First-principles data

crystal, symmetry, theory, remark, net moment [μB/formula unit]
Pd₂SeS, #115, r²SCAN, -, 0.00
BaY₂MnO₅, #140, PBE+U, -, 0.00
MnSnCl₆, #146, LDA+U, another spin order may be lower, 5.00
Cu2MgTiS4, I-4, r²SCAN, -, 0.00
HgTiO3, R-3c, GGA-PBE, -, 0.00
Cs₂ZnInBi₂, #72, r2SCAN+rVV10, -, 0.00
CoRh₅Ir₄, #123, r²SCAN, -, 0.00
LaYMn₂Si₂, #99, r²SCAN, -, 0.00
Li₂PtSe₂, #12, r2SCAN+rVV10, -, 0.00
orthorhombic PrFeO₃, -, r2SCAN+U, 4f moments left out, 0.00
CrRh₆B₃, #8, GGA-PBE, -, 0.00
CH₃I, #62, r2SCAN+D4, -, 0.00
CaCo₃Ge₄O₁₂, #5, PBE+U, another spin order may be lower, 9.0
Tl₂Pb₂Te₃, #15, r2SCAN+rVV10, -, 0.00
Na₄CuO₄, #63, r2SCAN+rVV10, -, 0.00
tricopper silicide (Cu₃Si), #221, GGA-PBEsol, -, 0.00
SrZr2O5, Pna21, r²SCAN, -, 0.00
AgIn2SbTe2, I-4m2, HSE06+D3, -, 0.00
LiMg₂Hf₉N₁₂, #164, r²SCAN, -, 0.00
Cs₄(N₃)₃Br, #131, r²SCAN, -, 0.00
ZrTa2C2, Immm, r²SCAN, -, 0.00
K₂NbMo₅S₆, #6, r2SCAN+rVV10, -, 0.00
FeCoB₂, #11, WC, -, 0.00
CuMnIn₂Te₄, #121, r2SCAN+rVV10, -, 4.22